- AlN in F-43m, +3% uniaxial strain along [001]: MS-B86bl energy relative to the unstrained cell 5.704 meV/atom, uniaxial stress, positive in tension 6.141 GPa
- CaO, +1.6% (111) biaxial strain: r2SCAN+D3(BJ)-ATM energy relative to the unstrained cell 5.349 meV/atom, mean in-plane stress, positive in tension 3.842 GPa
- K2Li2SeTe in P4mm, +1.2% uniaxial strain along [110]: LDA energy relative to the unstrained cell 0.508 meV/atom, uniaxial stress, positive in tension 0.536 GPa
- Ga$_2$SiS in #122, ε_[100] = -1%, uniaxial: GGA-PBEsol energy relative to the unstrained cell 0.415 meV/atom, uniaxial stress, positive in tension -0.616 GPa
- Be3Zn2SeTe4 in R3m, -2.25% uniaxial strain along [11-20]: SG4 energy relative to the unstrained cell 3.393 meV/atom, uniaxial stress, positive in tension -2.071 GPa
- InGa4P2As3 in Imm2, -2% uniaxial strain along [010]: PET-OMat-S (machine-learned potential) energy relative to the unstrained cell 3.110 meV/atom, uniaxial stress, positive in tension -2.132 GPa
- SrMgSe$_2$ in #166, +0.5% (0001) biaxial strain: LDA energy relative to the unstrained cell 0.356 meV/atom, mean in-plane stress, positive in tension 0.515 GPa
- TeAsCl in #186, ε_[1$\bar{1}$00] = -2.4%, uniaxial: r2SCAN+D3(BJ) energy relative to the unstrained cell 3.350 meV/atom, uniaxial stress, positive in tension -1.674 GPa
- CuAl in #221, +2.4% (001) biaxial strain, out-of-plane dimension fixed: rSCAN (remark: doubtful) energy relative to the unstrained cell 9.908 meV/atom
- LiYS$_2$ in #141, +0.8% (001) biaxial strain: GGA-PBEsol energy relative to the unstrained cell 1.385 meV/atom, mean in-plane stress, positive in tension 1.368 GPa
- ordered Mg$_{0.2}$Cd$_{0.4}$Hg$_{0.4}$Te in #160, -1% (0001) biaxial strain: PET-OMat-S+D3(BJ) (machine-learned potential) energy relative to the unstrained cell 1.421 meV/atom, mean in-plane stress, positive in tension -0.668 GPa
- Ir12Co2Ni in I4/m, -0.8% biaxial strain in the (001) plane: MACE-MPA-0 (machine-learned potential) energy relative to the unstrained cell 3.307 meV/atom, mean in-plane stress, positive in tension -4.862 GPa
- MgPd$_3$Cu$_2$ in #164, +4.5% (10$\bar{1}$0) biaxial strain, out-of-plane dimension fixed: PET-OMAD-S (machine-learned potential) energy relative to the unstrained cell 50.06 meV/atom, mean in-plane stress, positive in tension 11.60 GPa
- WCo$_4$NiSi$_9$ in #160, uniaxial strain ∥ [1$\bar{1}$00]: -3.6%, transverse dimensions constant: MACE-MPA-0 (machine-learned potential) energy relative to the unstrained cell 16.30 meV/atom, uniaxial stress, positive in tension -11.01 GPa
- KAuC2 in P42/mmc, +1.2% biaxial strain in the (001) plane: WC energy relative to the unstrained cell 4.735 meV/atom, mean in-plane stress, positive in tension 2.589 GPa
- Nb5V2 in I4/mmm, -3.6% biaxial strain in the (001) plane: SevenNet-l3i5 (machine-learned potential) energy relative to the unstrained cell 18.56 meV/atom, mean in-plane stress, positive in tension -4.261 GPa
- Sr$_2$Fe$_2$O$_5$ in #57, ε_[010] = +0.8%, uniaxial: SevenNet-0 (machine-learned potential) energy relative to the unstrained cell 0.303 meV/atom, uniaxial stress, positive in tension 0.885 GPa
- Cs$_4$CdSc$_2$Cl$_{12}$ in #166, +2.25% [11$\bar{2}$0]/[1$\bar{1}$00] shear strain: PET-MAD-S 1.6 (machine-learned potential) energy relative to the unstrained cell 0.644 meV/atom, shear stress 0.301 GPa
- stannite Cu2HgSnSe4 in I-42m, +1% biaxial strain in the (001) plane: PET-OMat-S (machine-learned potential) energy relative to the unstrained cell 0.803 meV/atom, mean in-plane stress, positive in tension 0.501 GPa
- Co4PtAl5 in P4/mmm, +1.6% biaxial strain in the (001) plane, other dimensions held: r²SCAN (remark: doubtful) energy relative to the unstrained cell 8.235 meV/atom
- BaSr3SbBr5 in Imm2, -0.8% biaxial strain in the (010) plane: BEEF-vdW energy relative to the unstrained cell 0.768 meV/atom, mean in-plane stress, positive in tension -0.373 GPa
- LiO in #136, ε_[100] = -1.6%, uniaxial: BLYP energy relative to the unstrained cell 0.176 meV/atom, uniaxial stress, positive in tension -0.229 GPa
- Sr$_2$CuO$_3$ in #71, ε_[001] = -1%, uniaxial: PET-MAD-S 1.6 (machine-learned potential) energy relative to the unstrained cell 0.754 meV/atom, uniaxial stress, positive in tension -1.706 GPa
- LiLu$_2$NbO$_6$ in #14, +0.8% (010) biaxial strain: r2SCAN+SOC energy relative to the unstrained cell 0.780 meV/atom, mean in-plane stress, positive in tension 1.332 GPa